Simulation summary

r2SCAN+U gives monoclinic Fe<sub>2</sub>Be<sub>6</sub>O<sub>9</sub> (Cm) a unit-cell volume (34 atoms) of 286.3 Å³. optB86b-vdW gives rhombohedral Y<sub>2</sub>N (R-3m) a unit-cell volume (hexagonal axes, Z = 3) of 185.1 Å³. r2SCAN gives trigonal HgAs<sub>2</sub>O<sub>6</sub> (P-31m) a unit-cell volume (9 atoms) of 103.5 Å³ and a volume per atom of 11.50 Å³. r2SCAN gives ScSbO4 (Cmmm) a unit-cell volume (12 atoms) of 142.3 Å³. r2SCAN predicts that tetragonal Tc<sub>8</sub>V<sub>6</sub>Nb<sub>17</sub>O<sub>16</sub> (P4mm) has a unit-cell volume of 606.8 Å³, a number of formula units Z of 1 and a volume per atom of 12.91 Å³. r2SCAN gives tetragonal BaN<sub>3</sub>I (I4/mmm) a unit-cell volume of 484.0 Å³ and a number of atoms in the cell of 20. PBEsol gives monoclinic NbTaIn<sub>2</sub>O<sub>8</sub> (P2) a unit-cell volume of 144.2 Å³ and a number of formula units Z of 1. r2SCAN gives orthorhombic SnGa<sub>3</sub>Y<sub>2</sub> (Pmm2) a unit-cell volume of 132.8 Å³ and a number of formula units Z of 1. r2SCAN+rVV10 gives tetragonal calcium hydride bromide (CaHBr) (P4/nmm) a unit-cell volume of 115.8 Å³ and a number of atoms in the cell of 6. AM05 gives Pb4SeTeS2 (Cmmm) a unit-cell volume of 457.5 Å³ and a number of formula units Z of 2. r2SCAN gives rhombohedral ZnNiPdSr (R3m) a unit-cell volume (hexagonal axes, Z = 3) of 248.3 Å³. r2SCAN gives orthorhombic Sn<sub>3</sub>Co<sub>2</sub>Fe (Pmma) a unit-cell volume of 210.2 Å³, a number of atoms in the cell of 12 and a volume per atom of 17.52 Å³. r2SCAN predicts that MgZn3O4 (I-42m) has a unit-cell volume of 189.4 Å³, a number of formula units Z of 2 and a volume per atom of 11.84 Å³. CHGNet 0.3.0 (machine-learned potential) predicts that orthorhombic GaSc<sub>2</sub>N<sub>3</sub> (Immm) has a unit-cell volume (Z = 2) of 131.3 Å³ and a volume per atom of 10.94 Å³. LDA gives rhombohedral SrBa<sub>2</sub>Si<sub>6</sub> (R-3) a unit-cell volume (hexagonal axes, 27 atoms) of 634.7 Å³ and a volume per atom of 23.51 Å³. HSE06 gives cubic lead(II) fluoride a unit-cell volume of 211.0 Å³ and a number of atoms in the cell of 12. r2SCAN+D4 gives tetragonal Cu<sub>2</sub>BaO<sub>2</sub> (I4<sub>1</sub>/amd) a unit-cell volume (Z = 4) of 325.7 Å³. mBEEF predicts that tetragonal Y<sub>2</sub>La<sub>3</sub>Mg (P4/mmm) has a unit-cell volume (Z = 1) of 203.1 Å³. LDA predicts that AlNbO4 (P2/c) has a unit-cell volume (Z = 2) of 116.7 Å³ and a volume per atom of 9.723 Å³. r2SCAN+rVV10 gives monoclinic TiNa<sub>3</sub>Se<sub>3</sub> (C2/m) a unit-cell volume of 707.8 Å³ and a number of atoms in the cell of 28. PET-OMat-S (machine-learned potential) gives Ir2Si (Pnma) a unit-cell volume (Z = 4) of 165.1 Å³ and a volume per atom of 13.76 Å³. HSE06 predicts that LaScOTe2 (P4/nmm) has a unit-cell volume (Z = 2) of 261.5 Å³. r2SCAN predicts that orthorhombic Zn<sub>5</sub>Rh<sub>6</sub>Mn (Cmmm) has a unit-cell volume (Z = 2) of 320.4 Å³. r2SCAN0 predicts that Cs24Pr7WO24 (Cm) has a unit-cell volume (Z = 2) of 3136 Å³. PET-OMat-S (machine-learned potential) gives orthorhombic InSc<sub>2</sub>N<sub>3</sub> (Immm) a unit-cell volume (Z = 2) of 144.3 Å³ and a volume per atom of 12.03 Å³. MACE-MPA-0 (machine-learned potential) gives monoclinic WNb<sub>2</sub>O<sub>8</sub> (Cm) a unit-cell volume of 321.7 Å³ and a number of formula units Z of 2. PBE gives Sr5Sb3O12 (P-1) a unit-cell volume of 296.2 Å³ and a number of formula units Z of 1. PBE gives fluorite CdF2 (Fm-3m) a unit-cell volume of 164.7 Å³ and a number of atoms in the cell of 12. r2SCAN+rVV10 predicts that monoclinic Ge<sub>2</sub>RuI<sub>6</sub> (C2/m) has a unit-cell volume of 1207 Å³ and a number of formula units Z of 4. r2SCAN+D4 gives monoclinic ordered Hf<sub>0.5</sub>Zr<sub>0.5</sub>TeO<sub>4</sub> (P2<sub>1</sub>) a unit-cell volume (24 atoms) of 302.9 Å³. r2SCAN+rVV10 gives orthorhombic GaCuSeS (I2<sub>1</sub>2<sub>1</sub>2<sub>1</sub>) a unit-cell volume (Z = 4) of 318.6 Å³. r2SCAN predicts that L12 Pd<sub>3</sub>Y has a unit-cell volume of 68.92 Å³ and a number of atoms in the cell of 4.